Calculations on SrRu2O6 (P-31m) ((11-20) plane strained biaxially by -0.75%) with PBEsol yield an energy relative to the unstrained cell of 0.743 meV/atom and a mean in-plane stress, positive in tension of -0.896 GPa.

With PET-MAD-S 1.6 (machine-learned potential), we obtain for ScCuAl4Ge2 (R-3m) (+3.6% shear strain between [0001] and [11-20]) an energy relative to the unstrained cell of 3.354 meV/atom and a shear stress of 1.676 GPa.

With AM05, we obtain for NaCl-type tin(II) telluride ([001] axis strained uniaxially by -0.8%) an energy relative to the unstrained cell of 0.821 meV/atom and a uniaxial stress, positive in tension of -1.084 GPa.

With r2SCAN, we obtain for Ba2Pt4GeSb3 (P-4m2) ((110) plane strained biaxially by +1.6%) an energy relative to the unstrained cell of 4.173 meV/atom and a mean in-plane stress, positive in tension of 1.810 GPa.